DFT results

Within HSE06, tetragonal InScTi2Ag2 (I4mm) (remark: doubtful: the cell and its end members may not have kept one structure) is found to have an enthalpy of mixing ΔH_mix from the P4/mmm end members InSc3Ag2 and InTi3Ag2 of 23.05 meV/atom.